{"formula": "InMg2PN4", "sg": "Pmn2_1", "case": "V_In defect, in equilibrium with the phases into which the crystal would decompose", "xc": "r2SCAN with HSE06 band edges", "energy of defect formation with the Fermi level at the gap centre [eV]": 5.24}
{"formula": "CuYSe2", "sg": "C2/m", "case": "Y_Cu defect, in the growth that favours it most", "xc": "r2SCAN with HSE06 band edges", "remark": "further charges may be stable", "energy of defect formation with the Fermi level at the gap centre [eV]": 3.31}
{"formula": "ordered ZnSe0.5S0.5", "sg": "R3m", "case": "Se_S defect, in the growth that favours it most", "xc": "r2SCAN with HSE06 band edges", "energy of defect formation with the Fermi level at the gap centre [eV]": -0.09}
{"formula": "wolframite-type ScTaO4", "sg": "P2/c", "case": "interstitial Sc, in the growth that favours it most", "xc": "r2SCAN with HSE06 band edges", "energy of defect formation with the Fermi level at the gap centre [eV]": -0.05}
{"formula": "Rb2Hg3S4", "sg": "Ibam", "case": "Li on Hg's site, site 4a at 0 0 0.25, in the growth that favours it most", "xc": "r2SCAN+rVV10 with HSE06 band edges", "energy of defect formation with the Fermi level at the gap centre [eV]": 0.11}
{"formula": "BaTe2", "sg": "I4/mcm", "case": "As_Te defect, in the growth that favours it most", "xc": "r2SCAN+rVV10 with HSE06 band edges", "energy of defect formation with the Fermi level at the gap centre [eV]": 1.08}
{"formula": "Cd3TeS2", "sg": "Fdd2", "case": "F_Te defect, in the growth that favours it most", "xc": "r2SCAN+rVV10 with HSE06 band edges", "energy of defect formation with the Fermi level at the gap centre [eV]": 0.73}
{"formula": "Ca8AsP3I4", "sg": "R-3m", "case": "O on As's site, in the growth that favours it most", "xc": "r2SCAN+rVV10 with HSE06 band edges", "remark": "further charges may be stable", "energy of defect formation with the Fermi level at the gap centre [eV]": 0.78}
{"formula": "BiIr2Ti2As", "sg": "Pm", "case": "Se_As defect, site 1b at 0.62 0.5 0.39, in the growth that favours it most", "xc": "r2SCAN with HSE06 band edges", "remark": "further charges may be stable", "energy of defect formation with the Fermi level at the gap centre [eV]": 1.28}
{"formula": "cubic Si3N4", "case": "N_Si defect, site 8a at 0.12 0.12 0.12, in the growth that favours it most", "xc": "r2SCAN with HSE06 band edges", "remark": "further charges may be stable", "energy of defect formation with the Fermi level at the gap centre [eV]": 10.11}
{"formula": "CuDy3GeSe7", "sg": "P6_3", "case": "H_i defect, in the growth that favours it most", "xc": "r2SCAN with HSE06 band edges", "energy of defect formation with the Fermi level at the gap centre [eV]": 1.96}
{"formula": "NaDySe2", "sg": "R-3m", "case": "Mg on Na's site, in the growth that favours it most", "xc": "r2SCAN+rVV10 with HSE06 band edges", "energy of defect formation with the Fermi level at the gap centre [eV]": -0.58}
{"formula": "Cu2ZnSiSe2S2", "sg": "C2", "case": "S vacancy, in the growth that favours it most", "xc": "r2SCAN with HSE06 band edges", "remark": "further charges may be stable", "energy of defect formation with the Fermi level at the gap centre [eV]": 1.92}
{"formula": "chalcopyrite InGaP2", "sg": "I-42d", "case": "C on P's site, in the growth that favours it most", "xc": "r2SCAN with HSE06 band edges", "energy of defect formation with the Fermi level at the gap centre [eV]": 1.93}
{"formula": "Cu3PSe2S2", "sg": "Pmn2_1", "case": "V_S defect, in the growth that favours it most", "xc": "r2SCAN with HSE06 band edges", "energy of defect formation with the Fermi level at the gap centre [eV]": 1.27}
{"formula": "BeCdS2", "sg": "Pna2_1", "case": "V_Be defect, in the growth that favours it most", "xc": "r2SCAN with HSE06 band edges", "remark": "further charges may be stable", "energy of defect formation with the Fermi level at the gap centre [eV]": 1.28}
{"formula": "Al2MgO4 spinel", "case": "Li_Mg defect, in the growth that favours it most", "xc": "r2SCAN with HSE06 band edges", "remark": "further charges may be stable", "energy of defect formation with the Fermi level at the gap centre [eV]": -0.03}
{"formula": "BeZn3Te4", "sg": "I-42m", "case": "Pm_Zn defect, site 2a at 0 0 0, in the growth that favours it most", "xc": "r2SCAN+rVV10 with HSE06 band edges", "energy of defect formation with the Fermi level at the gap centre [eV]": 2.36}
{"formula": "Cu3PSe4", "sg": "Pmn21", "case": "O on Se's site, site 4b at 0.24 0.66 0.62, in the growth that favours it most", "xc": "r2SCAN with HSE06 band edges", "energy of defect formation with the Fermi level at the gap centre [eV]": 0.97}
{"formula": "stannite ZnCu2GeS4", "case": "Ge_Zn defect, in the growth that favours it most", "xc": "r2SCAN with HSE06 band edges", "remark": "further charges may be stable", "energy of defect formation with the Fermi level at the gap centre [eV]": 1.11}
{"formula": "Ir2S3", "sg": "Pbcn", "case": "O_S defect, site 4c at 0 0.55 0.25, in the growth that favours it most", "xc": "r2SCAN with HSE06 band edges", "energy of defect formation with the Fermi level at the gap centre [eV]": 0.83}
{"formula": "MoW2Se2S4", "sg": "P-6m2", "case": "V_S defect, site 2h at 1/3 2/3 0.41, in the growth that favours it most", "xc": "r2SCAN+rVV10 with HSE06 band edges", "remark": "further charges may be stable", "energy of defect formation with the Fermi level at the gap centre [eV]": 2.12}
{"formula": "Tm2Ti2O7", "sg": "Fd-3m", "case": "Ti vacancy, in the growth that favours it most", "xc": "r2SCAN with HSE06 band edges", "energy of defect formation with the Fermi level at the gap centre [eV]": 3.20}
{"formula": "Na3OCl", "sg": "Pm-3m", "case": "Mg_Na defect, in the growth that favours it most", "xc": "r2SCAN with HSE06 band edges", "remark": "further charges may be stable", "energy of defect formation with the Fermi level at the gap centre [eV]": 0.56}
{"formula": "brannerite-type V2ZnO6", "sg": "C2/m", "case": "F_O defect, site 4i at 0.35 0 0.89, in the growth that favours it most", "xc": "r2SCAN with HSE06 band edges", "energy of defect formation with the Fermi level at the gap centre [eV]": -0.16}
{"formula": "CuIn2PS2", "sg": "I-4m2", "case": "N on S's site, in the growth that favours it most", "xc": "r2SCAN with HSE06 band edges", "remark": "further charges may be stable", "energy of defect formation with the Fermi level at the gap centre [eV]": 2.91}
{"formula": "Ga2TeSe4", "sg": "I4/m", "case": "Se vacancy, in the growth that favours it most", "xc": "r2SCAN+rVV10 with HSE06 band edges", "energy of defect formation with the Fermi level at the gap centre [eV]": 1.41}
{"formula": "AlInCu2Te4", "sg": "I-42m", "case": "In_Cu defect, in the growth that favours it most", "xc": "r2SCAN+rVV10 with HSE06 band edges", "remark": "further charges may be stable", "energy of defect formation with the Fermi level at the gap centre [eV]": 1.11}
{"formula": "WBa2O3F4", "sg": "Cc", "case": "H_i defect, in the growth that favours it most", "xc": "r2SCAN with HSE06 band edges", "energy of defect formation with the Fermi level at the gap centre [eV]": -0.19}
{"formula": "α-SnSe", "case": "Li_Sn defect, in the growth that favours it most", "xc": "r2SCAN+rVV10 with HSE06 band edges", "energy of defect formation with the Fermi level at the gap centre [eV]": 0.30}
{"formula": "hexagonal RbMgF3", "sg": "P63/mmc", "case": "Sc on Mg's site, site 2a at 0 0 0, in the growth that favours it most", "xc": "r2SCAN with HSE06 band edges", "remark": "further charges may be stable", "energy of defect formation with the Fermi level at the gap centre [eV]": -1.74}
{"formula": "RbLiHfS3", "sg": "Cmcm", "case": "Li on Hf's site, in the growth that favours it most", "xc": "r2SCAN with HSE06 band edges", "remark": "further charges may be stable", "energy of defect formation with the Fermi level at the gap centre [eV]": 1.18}